Simulation summary

Compound & Symmetry & Functional & Result \\
\hline
CdCr2Si2O8 & P-3c1 & PBE+U & unit-cell volume 359.3 Å³; number of formula units Z 2; volume per atom 13.82 Å³ \\
NiSi$_{4}$B$_{28}$As$_{30}$ & Cm, no. 8 & DFT-r2SCAN & unit-cell volume (126 atoms) 1778 Å³ \\
HfNi6Ge & P-6m2 & HSE12 & unit-cell volume 94.06 Å³; number of formula units Z 1 \\
HgSbTeI & Cm, no. 8 & DFT-r2SCAN & unit-cell volume (8 atoms) 293.2 Å³ \\
YRu & Pm$\bar{3}$m, no. 221 & r2SCAN-L & unit-cell volume 39.45 Å³; number of atoms in the cell 2; volume per atom 19.73 Å³ \\
Mg$_{4}$SSe$_{3}$ & Pm, no. 6 & SevenNet-0 (machine-learned potential) & unit-cell volume 208.3 Å³; number of atoms in the cell 8 \\
GdBN$_{2}$ & R$\bar{3}$c, no. 167 & DFT-r2SCAN & unit-cell volume (hexagonal axes, Z = 18) 826.6 Å³ \\
Zn32Ta15NbO72 & P3 & DFT-r2SCAN & unit-cell volume (120 atoms) 1312 Å³ \\
PbSi$_{4}$ & R3m, no. 160 & PET-OMat-S (machine-learned potential) & unit-cell volume (hexagonal axes, 30 atoms) 721.0 Å³; volume per atom 24.03 Å³ \\
SnWO$_{5}$ & Amm2, no. 38 & SevenNet-0 (machine-learned potential) & unit-cell volume 204.7 Å³; number of atoms in the cell 14 \\
SiGe & Imm2, no. 44 & DFT (LDA) & unit-cell volume 412.1 Å³; number of atoms in the cell 20; volume per atom 20.61 Å³ \\
fluorite-type nickel disilicide & - & DFT-r2SCAN & unit-cell volume 156.0 Å³; number of formula units Z 4 \\